DFT results

r2SCAN with HSE06 band edges run on NiSi2/AlGaAs2(110) stack (remark: this method failed a lab check: a barrier's change between two contacts on one III–V crystal; this method failed a lab check: a barrier's change between two nitrides or other such compounds on Si or Ge) finished: n-type Schottky barrier height = 0.88 eV, p-type Schottky barrier height = 0.85 eV
r2SCAN with HSE06 band edges run on LaRh2/GaN(10-10) stack (remark: this method failed its lab check) finished: n-type Schottky barrier height = 1.32 eV, p-type Schottky barrier height = 1.84 eV
r2SCAN+rVV10 with HSE06 band edges run on K(110)/HfSiO4(100) interface (remark: this method failed a lab check: a barrier's change between two metals on one substrate) finished: n-type Schottky barrier height = 1.67 eV, p-type Schottky barrier height = 5.62 eV
r2SCAN with hybrid band edges run on Ta0.9Hf0.1O2.45 on Ge (remark: a learned potential made the glass; this method failed its lab check) finished: conduction band discontinuity (barrier for electrons) = 1.571 eV, valence band discontinuity (barrier for holes) = 3.436 eV
r2SCAN+rVV10 with HSE06 band edges run on NbTe2(10-1)/KH(100) interface (remark: this method failed a lab check: a barrier's change between two metals on one substrate) finished: n-type Schottky barrier height = 3.95 eV, p-type Schottky barrier height = 0.559 eV
r2SCAN with HSE06 band edges run on AuAl2/4H-SiC(0001) stack (remark: this method failed its lab check) finished: n-type Schottky barrier height = 1.74 eV, p-type Schottky barrier height = 1.40 eV